Simulation summary

DFT-r2SCAN gives Co4MnTi3 [R-3m] a unscreened plasma energy of free electrons of 3.08 eV, a lowest plasmon of 15.85 eV, a sunlight absorbed by an opaque piece of 47 %, a daylight through a 10 nm film of 15 %, a width of hyperbolic range of 0.00 eV and a mean interband ε2 from 800 to 2500 nm of 24.
DFT-r2SCAN predicts that Hf2O6Si [P-1] has a formation energy of -3.52 eV/atom.